Computed values

Task: estimate the DFT (r2SCAN) result for Sn3CoTi5 (P63/mcm, No. 193).
Answer: mean Bader charge on titanium atoms 1.11 e, mean Bader charge on cobalt atoms -1.20 e and mean Bader charge on tin atoms -1.44 e

Q: What does PBEsol+SOC give for lithium-site lead in zinc-blende lithium chloride (1 in 27) (remark: doubtful)?
A: The net spin magnetisation per cell is 0.340 μB, the highest spin magnetic moment among all atomic sites is 0.109 μB and the largest single-atom μ_orb (magnitude) is 0.209 μB.

Q: What does HSEsol give for Ca2MgTe3 (Cmcm)?
A: The calculated band gap is 2.60 eV.

Q: What does r²SCAN+D3(BJ) give for Nb3Bi4LiO14 (C2/c, No. 15)?
A: The softest optical mode frequency at q = 0 (negative if unstable) is 45.08 1/cm, the mean electronic dielectric constant ε∞ is 5.797 and the orientationally averaged refractive index in the long-wavelength limit is 2.408.